DFT results

formula  space group  case  method  remark  result
Ca2Cd3O5 (calcium cadmium oxide)  C2/m  -  r2SCAN  -  energy above hull 0.0 meV/atom; cohesive energy 4.22 eV/atom; density 6.22 g/cm³
MgZrAu4 intermetallic  C2/m  -  r2SCAN  -  volume 18.2 Å³/atom
YCuMnTe3 (yttrium copper manganese telluride)  Cmcm  -  r2SCAN+rVV10  -  energy above hull 83 meV/atom; cohesive energy 4.07 eV/atom; density 5.79 g/cm³; formation energy with spin-orbit coupling -0.816 eV/atom
Cu2Y2O2TeSe  P4mm  electron transport  r2SCAN+SOC  -  Seebeck coefficient at 600 K (doping 1e+18 per cm³) -480 μV/K; Seebeck coefficient at 600 K (doping 1e+19 per cm³) -289 μV/K; Seebeck coefficient at 600 K (doping 1e+20 per cm³) -154 μV/K; Seebeck coefficient at 600 K (doping 1e+21 per cm³) -118 μV/K
HfAg  -  (001) film, about 13 Å thick, with Ta for the outermost Hf  PBEsol  -  mean distance to the nearest neighbour 2.820 Å; height between the outermost atoms 10.82 Å; distance from a replaced site to the nearest atom of the rest of the film 2.782 Å
ScRuCuIn intermetallic  Pmmm  -  r2SCAN  -  unscreened plasma energy of free electrons 5.21 eV; least unscreened plasma energy over polarisations 4.57 eV; lowest plasmon 13.50 eV; sunlight absorbed by an opaque piece 45 %; daylight through a 10 nm film 27 %; width of hyperbolic range 0.00 eV
InAlS3 (indium aluminum sulfide)  R3c  -1.5% uniaxial strain along [0001]  r2SCAN  -  energy relative to the unstrained cell 1.711 meV/atom; uniaxial stress, positive in tension -1.871 GPa
lithium nickel oxide  C2/m  (111) surface plane  r2SCAN  -  work function 4.70 eV
Be3FeO4 (beryllium iron oxide)  P-43m  -  r2SCAN+U  -  density 3.71 g/cm³; energy above competing phases 209 meV/atom
CuAu-ordered Ga2AsP  P-4m2  -  r2SCAN  -  powder d 54.7 pm/V; largest d with pump and harmonic polarised alike 74.7 pm/V; Miller ratio 0.068 pm/V
LaZn5 (10-10) on top of tungsten mononitride (10-10)  -  -  r2SCAN+rVV10  -  work of separation 2.25 J/m²; shortest distance across 2.10 Å; contact potential -1.91 eV
PbMgO3 (lead magnesium oxide)  R3c  -  r2SCAN  -  shear modulus 73 GPa; Young's modulus 186 GPa
Ca2Pt4ZnGe3  P-4m2  -  r2SCAN  elastically unstable  elastic constant (C11) 142 GPa; elastic constant (C12) 81.1 GPa; elastic constant (C13) 119 GPa; elastic constant (C33) 171 GPa; elastic constant (C44) 36.0 GPa; elastic constant (C66) -12.8 GPa
BaYAuSe3 (barium yttrium gold selenide)  Cmcm  -  r2SCAN+rVV10 shifted to the HSE06 gap  -  computed onset above band gap 0.32 eV; onset of direct absorption at 10 per μm 3.11 eV; direct absorption at 589 nm 0.00 per μm; efficiency of an ideal solar cell 0.5 μm thick by direct absorption 14.0 %
HfTaAu  P4/nmm  -  r2SCAN  metallic, and in good metals electrons carry most of the heat  electronic thermal conductivity by Wiedemann Franz at 300 K 21 W/(m K); bulk over shear modulus 2.47; longitudinal sound speed 3.96 km/s; transverse sound speed 2.03 km/s; mean sound speed 2.27 km/s; Debye temperature 254 K; minimum lattice thermal conductivity 0.63 W/(m K)
Sn3CuO4  Amm2  -  LDA  -  density of states within about 0.2 eV of the Fermi level 0.250 states/eV per atom; shear modulus (Hill average) 25.14 GPa; Young's modulus (Hill average) 62.79 GPa; Poisson's ratio (Hill average) 0.248
K2Au2TiSe4 (potassium gold titanium selenide)  C222  on the lattice of K2Ag2TiSe4  LDA  -  computed band gap 0.49 eV
Rb2CoAuO4 (rubidium cobalt gold oxide)  Amm2  -  r2SCAN+U  -  formation energy -1.18 eV/atom
V3SiC  Pnma  -  r2SCAN  -  colour CIELAB (L*) 78; colour CIELAB (a*) 0.00; colour CIELAB (b*) 4; colour CIELAB (C*) 4
C17H19IrOS  P-1  -  r2SCAN+rVV10  -  electron density of states mass 12 m_e; effective density of conduction states at 300 K 1e+21 per cm³; distance to the next conduction band 0.04 eV; hole mass 17 m_e; hole density of states mass 8.1 m_e; effective density of valence states at 300 K 5.8e+20 per cm³
Ac2Ga2S (actinium gallium sulfide)  R-3m  -  r2SCAN+rVV10  -  electrons per atom (filled shells, S 3p) 4.5; band centre from the Fermi level (filled shells, S 3p) -4.28 eV
RbLaCdS3 (rubidium lanthanum cadmium sulfide)  Cmcm  -  r2SCAN+rVV10  -  electrons per atom (filled shells, Rb 4p) 6.0; band centre from the valence band top (filled shells, Rb 4p) -9.88 eV; electrons per atom (filled shells, La 5d) 1.8; electrons per atom (filled shells, La 4f) 0.2; band centre from the valence band top (filled shells, La 4f) -0.69 eV; electrons per atom (filled shells, Cd 4d) 10
ScSn5  Cmmm  -  r2SCAN  -  states at the Fermi level per eV per atom of its element (Sc 3d) 0.95; states at the Fermi level per eV per atom of its element (Sn 5s) 0.093; states at the Fermi level per eV per atom of its element (Sn 5p) 0.40
Sr3Lu2Fe2Nb2As2N6S  Immm  -  r2SCAN+DMFT at 600 K with a fixed double counting  -  magnetic ions' share of the states at the poorer edge of the gap by DMFT, taken as 0 if there is no gap or a wide band sets it 0.00 %
m-hafnium oxide  -  F interstitial paired with N on the O site (F_i–N_O)  HSE06  N_O–F_i can rearrange into a lower defect  metastable transition level above valence band (-1/-2) 2.10 eV; metastable transition level below conduction band (-1/-2) 3.58 eV
Ni2Sn3  P63/mmc  -  r2SCAN  -  states at the Fermi level 0.31 per eV per atom
Mg3BiN (magnesium bismuth nitride)  Pm-3m  interstitial Bi (Bi_i), in the growth that favours it most  r2SCAN with HSE06 band edges  further charges may be stable  formation energy with Fermi level at valence band top (charge +3) 5.96 eV; formation energy with Fermi level at valence band top (charge +2) 6.71 eV; formation energy with Fermi level at valence band top (charge +1) 6.57 eV
SrCu2Al2 intermetallic  I4/mmm  -  r2SCAN  metallic, and in good metals electrons carry most of the heat  bulk over shear modulus 1.80; longitudinal sound speed 4.94 km/s; transverse sound speed 2.79 km/s; mean sound speed 3.11 km/s; Debye temperature 346 K; minimum lattice thermal conductivity 0.82 W/(m K)
Bi3NbO7 (bismuth niobium oxide)  C2221  electron transport  HSE06+SOC  -  highest power factor over relaxation time (300 K) 7.5 ×10¹⁰ W/(m K² s); highest power factor over relaxation time (600 K) 18 ×10¹⁰ W/(m K² s); highest power factor over relaxation time (900 K) 24 ×10¹⁰ W/(m K² s)
MgSn4Se5 (magnesium tin selenide)  R-3m  +1% biaxial strain in the (0001) plane, other dimensions held  r2SCAN  -  lowest optical phonon at the zone centre (negative if imaginary) -34.07 cm⁻¹
Ac(CN2)Br  P21/m  -  r2SCAN  -  energy above hull 0.0 meV/atom; cohesive energy 5.78 eV/atom; density 6.25 g/cm³; formation energy with spin-orbit coupling -1.368 eV/atom
LiBaSb (lithium barium antimonide)  P63/mmc  neutral Sb vacancy defect (VSb), 24-atom cell, from the pure elements  PBEsol  doubtful  formation energy 3.64 eV